DFT results

Nb$_{5}$GaAs$_{2}$ in I4/mcm, No. 140
functional: r2SCAN
lightness in the CIE L*a*b* color space: 79
CIELAB a*: 0.00
CIELAB b*: 3
C* (CIELAB color): 3